Compound, Space group, Theory, Remark, Result
Hf8B16H, "P3m1, #156", r2SCAN meta-GGA, -, unit-cell volume 239.5 Å³; number of formula units Z 1
CaAg3Ga2, "Cmmm, #65", r2SCAN meta-GGA, -, unit-cell volume 234.0 Å³; number of formula units Z 2; volume per atom 19.50 Å³
SmNiSi, "I41md, #109", MACE-MPA-0 (machine-learned potential), -, unit cell volume 229.7 Å³; number of formula units Z 4
TiW, "R3, #146", r2SCAN meta-GGA, -, "unit cell volume (hexagonal axes, 24 atoms) 391.5 Å³"
Hf2Nb4C5, C2, PET-OMat-S (machine-learned potential), -, volume of the conventional unit cell 281.4 Å³; number of formula units Z 2; volume per atom 12.79 Å³
Y5ScNi2Zn4, C2/m, r2SCAN meta-GGA, -, conventional cell volume 497.1 Å³; number of atoms in the cell 24
ordered HgSe0.2Te0.8, "Cm, #8", Stillinger-Weber (force field), -, conventional cell volume (20 atoms) 650.4 Å³
MgZnBeS3, P21/c, r²SCAN+rVV10, -, cell volume V 829.4 Å³; number of formula units Z 8
rhombohedral CrCl3, "R-3, #148", r²SCAN+rVV10, -, volume of the conventional unit cell (hexagonal axes) 525.8 Å³; number of atoms in the cell 24
Na5Ni2F12, "C2, #5", r²SCAN+U, -, unit cell volume (Z = 2) 481.5 Å³
Cu2CdSnTe2S2, "C2, #5", r²SCAN+rVV10, -, cell volume 400.0 Å³; number of formula units Z 2; volume per atom 25.00 Å³
Sc3RhGaAl2SnGe, "Ima2, #46", r2SCAN meta-GGA, -, conventional cell volume 659.3 Å³; number of atoms in the cell 36
Sr2Pd3Ag4, Fmmm, MACE-MPA-0 (machine-learned potential), -, cell volume 763.9 Å³; number of formula units Z 4; volume per atom 21.22 Å³
Ca4PtGa3, "Pmm2, #25", r2SCAN meta-GGA, -, volume of the conventional unit cell (8 atoms) 202.9 Å³
Na2GeN2, "I4/mmm, #139", SOGGA, -, cell volume V (Z = 2) 160.5 Å³; volume per atom 16.05 Å³
TlVO3, "R3m, #160", PET-OMat-S (machine-learned potential), -, unit cell volume (hexagonal axes) 209.4 Å³; number of formula units Z 3
ScBr3, "R-3, #148", r²SCAN+D4, -, "unit-cell volume (hexagonal axes, Z = 6) 735.1 Å³"
WTi2CrN4, P-3m1, SevenNet-0 (machine-learned potential), not the ground state, unit cell volume 77.06 Å³; number of atoms in the cell 8
BaSr2Hf3O9, "P4/mmm, #123", SevenNet-0 (machine-learned potential), -, conventional cell volume (Z = 1) 216.1 Å³
W2RuAg, "Cmmm, #65", rSCAN, -, unit cell volume 121.5 Å³; number of atoms in the cell 8
ZrVGe, I4/mmm, r2SCAN meta-GGA, -, cell volume V (12 atoms) 202.5 Å³
NaNbS2, P63/mmc, DFT (PBE), -, unit cell volume 144.4 Å³; number of atoms in the cell 8
Sc4Co3Ga, "P4/mmm, #123", MACE-MPA-0 (machine-learned potential), -, cell volume V (8 atoms) 129.7 Å³
Sr3Sc2O6, "I4/mmm, #139", DFT (PBEsol), -, volume of the unit cell (22 atoms) 324.1 Å³